Simulation summary

orthorhombic TaNiTe$_2$ [Pmna]
functional: r²SCAN+rVV10
density: 9.05 g/cm³
energy above competing phases: -3 meV/atom
cohesive energy: 4.93 eV/atom
states at Fermi level: 0.42 per eV per atom

rhombohedral RbInTe$_2$ [R$\bar{3}$m]
functional: r²SCAN+rVV10
density: 5.38 g/cm³
energy above competing phases: 130 meV/atom
cohesive energy: 2.89 eV/atom

rock-salt hafnium carbide [Fm$\bar{3}$m]
functional: DFT-PBEsol
density: 12.94 g/cm³
energy above competing phases: -69 meV/atom
states at Fermi level: 0.14 per eV per atom
experiment: density = 12.6 g/cm³ (298 K)

cubic WTc$_2$Si [Fm$\bar{3}$m]
functional: DFT-r2SCAN
density: 12.11 g/cm³
energy above competing phases: 1 meV/atom
cohesive energy: 6.61 eV/atom
states at Fermi level: 0.28 per eV per atom

tetragonal K$_2$Zr$_3$N$_4$Te [P4/nmm]
functional: DFT-r2SCAN
density: 4.46 g/cm³
energy above competing phases: 179 meV/atom
cohesive energy: 5.47 eV/atom

hexagonal Sr$_3$(BO$_3$)As [P6$_3$/mmc]
functional: DFT-r2SCAN
density: 4.19 g/cm³
energy above competing phases: -52 meV/atom
cohesive energy: 5.47 eV/atom

tetragonal CaLaC$_4$ [P4/mmm]
functional: DFT-r2SCAN
density: 3.79 g/cm³
energy above competing phases: 85 meV/atom
cohesive energy: 6.28 eV/atom
states at Fermi level: 0.24 per eV per atom

tetragonal Li$_2$GeBr$_4$ [I4/mmm]
functional: DFT-PBEsol
density: 3.364 g/cm³
mean distance to the nearest neighbour: 2.528 Å
lattice constant a: 5.383 Å
lattice constant c: 13.84 Å
mean distance from the Li site to its 9 nearest neighbours: 3.419 Å

melt-quenched amorphous SiAlON (27.4 at.% Si, 12.9 at.% Al, 30.4 at.% O and 29.2 at.% N)
functional: r²SCAN+rVV10
remark: a learned potential made the glass
density: 2.91 g/cm³

CuP2O6 [C2/c]
functional: DFT-r2SCAN
density: 3.61 g/cm³
energy above competing phases: 14 meV/atom
cohesive energy: 5.04 eV/atom

melt-quenched amorphous AlHfSiON (24.5 at.% Al, 11.4 at.% Hf, 6.3 at.% Si, 28.9 at.% O and 28.9 at.% N)
functional: r²SCAN+rVV10
remark: a learned potential made the glass
density: 5.28 g/cm³

melt-quenched amorphous tin indium zinc gallium oxide (In/(Sn+In+Zn+Ga) = 0.23, Zn/(Sn+In+Zn+Ga) = 0.22, Ga/(Sn+In+Zn+Ga) = 0.11)
functional: r²SCAN+rVV10
remark: a learned potential made the glass
density: 6.534 g/cm³
Young's modulus: 130.062 GPa
mean coordination of the cations: 5.442
mean bond length: 2.069 Å
formation energy: -1.772 eV/atom

orthorhombic ZnAl$_2$GeAs$_4$ [Cmc2$_1$]
functional: DFT-r2SCAN
density: 4.49 g/cm³
cohesive energy: 3.40 eV/atom

rhombohedral Ca$_2$Pd$_3$Ga [R$\bar{3}$m]
functional: DFT-r2SCAN
density: 6.93 g/cm³
energy above competing phases: -31 meV/atom
cohesive energy: 4.03 eV/atom
states at Fermi level: 0.42 per eV per atom

cubic La$_{12}$Ru$_6$In [Im$\bar{3}$]
functional: DFT-r2SCAN
density: 7.20 g/cm³

melt-quenched amorphous hafnium barium oxide (Hf$_{0.85}$Ba$_{0.15}$O$_{1.85}$)
functional: r²SCAN+rVV10
remark: a learned potential made the glass
density: 8.603 g/cm³
Young's modulus: 117 GPa
mean coordination of the cations: 6.54
mean bond length: 2.245 Å
formation energy: -3.68 eV/atom

monoclinic Ga$_4$SnO$_8$ [C2/m], non-spin-polarized
functional: r²SCAN+rVV10
density: 5.86 g/cm³
cohesive energy: 5.04 eV/atom

monoclinic ScSiO$_3$ [C2/m]
functional: DFT-r2SCAN
density: 3.40 g/cm³
energy above competing phases: 43 meV/atom
cohesive energy: 6.72 eV/atom

monoclinic Sn$_2$TeI$_2$ [P2$_1$/m]
functional: r²SCAN+rVV10
density: 5.38 g/cm³
energy above competing phases: 23 meV/atom
cohesive energy: 2.84 eV/atom

trigonal Cs$_2$Pb$_2$Po(CO$_3$)F$_2$ [P3m1]
functional: DFT-r2SCAN
density: 6.07 g/cm³
energy above competing phases: 28 meV/atom
cohesive energy: 4.23 eV/atom

monoclinic Au$_5$Sn$_7$ [C2/m]
functional: r²SCAN+rVV10
density: 10.55 g/cm³
cohesive energy: 3.67 eV/atom
states at Fermi level: 0.36 per eV per atom

amorphous HfO2
functional: r²SCAN+rVV10
remark: a learned potential made the glass
density: 9.64 g/cm³

cubic Y$_3$MgPt$_4$Sb$_4$ [P$\bar{4}$3m]
functional: DFT-r2SCAN
density: 9.300 g/cm³
mean distance to the nearest neighbour: 2.805 Å
lattice constant a: 6.528 Å
mean distance from Mg to its 4 nearest neighbours: 2.761 Å
mean distance from Y to its 4 nearest neighbours: 2.849 Å

TlAlPAs [I41md]
functional: DFT-r2SCAN
density: 6.730 g/cm³
mean distance to the nearest neighbour: 2.549 Å
lattice constant a: 5.436 Å
lattice constant c: 11.27 Å
mean distance from the Tl site to its 6 nearest neighbours: 2.871 Å